formula	symmetry	method	result
Na$_{2}$LiAg$_{3}$C$_{6}$	R32	PET-OMat-S+D3(BJ) (machine-learned potential)	unit cell volume (hexagonal axes) 692.9 Å³; number of formula units Z 3; volume per atom 19.25 Å³
CoNiPd2	P-6m2	r2SCAN+rVV10	unit cell volume (8 atoms) 103.6 Å³; volume per atom 12.95 Å³
PbFCl-type calcium hydride bromide	-	PBE	unit cell volume 133.4 Å³; number of formula units Z 2; volume per atom 22.23 Å³
C$_{2}$Si	Imm2	PBEsol	unit cell volume 105.3 Å³; number of atoms in the cell 12
KBiGeS$_{4}$	P2$_{1}$/c	r²SCAN	unit cell volume 762.2 Å³; number of atoms in the cell 28
AgTe$_{2}$	Pa-3	r2SCAN+rVV10	unit cell volume 337.1 Å³; number of formula units Z 4
Ni$_{6}$CuZn$_{3}$	P2$_{1}$/m	r²SCAN	unit cell volume (20 atoms) 224.6 Å³
ZrAuGa	F-43m	PET-OMAD-S (machine-learned potential)	unit cell volume 241.1 Å³; number of atoms in the cell 12
Ga$_{2}$SiGeO$_{6}$	P31m	HSE06	unit cell volume 120.2 Å³; number of formula units Z 1
In$_{8}$C	P-3m1	r²SCAN	unit cell volume (Z = 2) 443.2 Å³
zinc blende aluminum antimonide	-	MS2	unit cell volume 236.5 Å³; number of atoms in the cell 8
VRh2Ga	P4/mmm	PBEsol	unit cell volume (Z = 1) 53.22 Å³; volume per atom 13.30 Å³
Mg$_{2}$CrPd$_{9}$	P4/mmm	r²SCAN	unit cell volume 180.4 Å³; number of atoms in the cell 12; volume per atom 15.03 Å³
Hf$_{2}$ZrPbB$_{5}$	Cmcm	r²SCAN	unit cell volume (Z = 4) 465.1 Å³
TaRu$_{7}$	P-6m2	r²SCAN	unit cell volume (Z = 1) 112.1 Å³
SrSb$_{3}$O$_{6}$	R-3	PBEsol	unit cell volume (hexagonal axes, Z = 6) 886.2 Å³; volume per atom 14.77 Å³
Tl$_{5}$Te$_{2}$I	I4/mcm	r2SCAN+rVV10	unit cell volume 1106 Å³; number of formula units Z 4
MnNiCu$_{2}$	I-4m2	PET-OMat-S (machine-learned potential)	unit cell volume (Z = 2) 95.53 Å³
indium monosulfide (InS)	Pnnm	PBE	unit cell volume (8 atoms) 205.7 Å³; volume per atom 25.71 Å³
Nb$_{2}$Co$_{3}$	I4/mmm	PBEsol	unit cell volume (Z = 2) 130.2 Å³; volume per atom 13.02 Å³
BaBi6V4O20	P-1	HSE06	unit cell volume (Z = 1) 489.5 Å³
MgCu$_{2}$O$_{3}$	Cmc2$_{1}$	MACE-MPA-0 (machine-learned potential)	unit cell volume (Z = 4) 285.1 Å³
La$_{2}$MnSiO$_{6}$	P4/mmm	PET-OMat-S (machine-learned potential)	unit cell volume 118.4 Å³; number of formula units Z 1
CuSnO2	P4mm	PBE+D3(BJ)	unit cell volume 60.21 Å³; number of formula units Z 1; volume per atom 15.05 Å³
YHSe	P63/mmc	r²SCAN	unit cell volume (6 atoms) 100.4 Å³
divanadium carbide (V$_{2}$C)	P-3m1	PBEsol	unit cell volume 31.71 Å³; number of atoms in the cell 3
2H-barium manganite	P6$_{3}$/mmc	r2SCAN+U	unit cell volume (Z = 2) 136.9 Å³
tungsten(III) chloride (WCl$_{3}$)	P6$_{3}$/mcm	r2SCAN+U	unit cell volume 221.5 Å³; number of formula units Z 2
Mg$_{3}$O$_{2}$(TeO$_{3}$)	P-3m1	r2SCAN+rVV10	unit cell volume 236.2 Å³; number of atoms in the cell 18; volume per atom 13.12 Å³
In$_{2}$GaAlP$_{4}$	Pmm2	SevenNet-0 (machine-learned potential)	unit cell volume 187.8 Å³; number of formula units Z 1
Ca$_{3}$PI$_{3}$	Pm-3m	PET-MAD-S 1.6 (machine-learned potential)	unit cell volume 235.5 Å³; number of atoms in the cell 7; volume per atom 33.64 Å³
LiScSe$_{2}$	P3m1	r²SCAN	unit cell volume (Z = 1) 90.31 Å³; volume per atom 22.58 Å³